[PET-MAD-S 1.6 (machine-learned potential)] AlYLaMg (F4̄3m, cubic): cell volume V = 435.1 Å³, number of atoms in the cell = 16, volume per atom = 27.20 Å³
[r2SCAN meta-GGA] Sn₂Ti₃Hf (Amm2, orthorhombic): cell volume V = 229.9 Å³, number of formula units Z = 2
[r2SCAN meta-GGA] Ni₂PdGe₄ (R3̄m, rhombohedral): cell volume V (hexagonal axes) = 318.9 Å³, number of formula units Z = 3, volume per atom = 15.19 Å³
[DFT (PBEsol)] AlScY₂N₄ (C2/m, monoclinic): cell volume V = 193.1 Å³, number of atoms in the cell = 16
[DFT (PBE)] MgCd4Se5 (R3m): cell volume V (hexagonal axes) = 876.7 Å³, number of atoms in the cell = 30, volume per atom = 29.22 Å³
[HSE06 hybrid DFT] ZnPb₃SeTe₃ (Cm, monoclinic): cell volume V = 533.3 Å³, number of atoms in the cell = 16
[r2SCAN meta-GGA] Au₃TiMg₂ (P4/mmm, tetragonal): cell volume V (Z = 1) = 104.1 Å³
[N12] CuAuSc (Cmcm, orthorhombic): cell volume V (Z = 4) = 204.6 Å³
[r2SCAN meta-GGA] GdLiCl₄ (I4₁/a, tetragonal): cell volume V = 552.2 Å³, number of atoms in the cell = 24
[DFT (PBEsol)] NaRbTe (P4/nmm, tetragonal): cell volume V (Z = 2) = 217.9 Å³
[r2SCAN meta-GGA] IrK₂H₆ (Fm3̄m, cubic): cell volume V (36 atoms) = 548.3 Å³
[DFT-LDA] Ba₂SeH₂ (I4/mmm, tetragonal): cell volume V = 226.1 Å³, number of atoms in the cell = 10
[SOGGA] Mg3BeSe4 (P-43m): cell volume V = 187.4 Å³, number of formula units Z = 1, volume per atom = 23.42 Å³
[r2SCAN+rVV10] C₈H₈Cl₂Pt (P2₁/c, monoclinic): cell volume V = 826.9 Å³, number of atoms in the cell = 76, volume per atom = 10.88 Å³
[r2SCAN+rVV10] FeCr₄Nb₅ (P4/mmm, tetragonal): cell volume V (10 atoms) = 146.9 Å³
[r2SCAN meta-GGA] Ag2GeWO6 (R-3): cell volume V (hexagonal axes) = 327.6 Å³, number of formula units Z = 3
[r2SCAN meta-GGA] SnFe₃Si (P4/nmm, tetragonal): cell volume V (Z = 16) = 1133 Å³
[rVV10] Ru2Cl3Br3 (Amm2): cell volume V (16 atoms) = 393.4 Å³, volume per atom = 24.59 Å³
[r2SCAN meta-GGA] chalcopyrite cadmium silicon arsenide (I4̄2d, tetragonal): cell volume V = 383.1 Å³, number of formula units Z = 4
[r2SCAN meta-GGA] Ga8As7Sb (R3): cell volume V (hexagonal axes) = 1043 Å³, number of formula units Z = 3
[r2SCAN meta-GGA] CrTi₄ (I4/m, tetragonal): cell volume V (Z = 2) = 159.9 Å³
[MS1] Al₄CuRh₃ (P4/mmm, tetragonal): cell volume V = 104.9 Å³, number of atoms in the cell = 8, volume per atom = 13.12 Å³
[PET-OMat-S (machine-learned potential)] NbHf (Fd3̄m, cubic): cell volume V = 320.9 Å³, number of atoms in the cell = 16, volume per atom = 20.06 Å³
[r2SCAN+rVV10] GeTaS₄ (I4̄2m, tetragonal): cell volume V (12 atoms) = 292.0 Å³, volume per atom = 24.33 Å³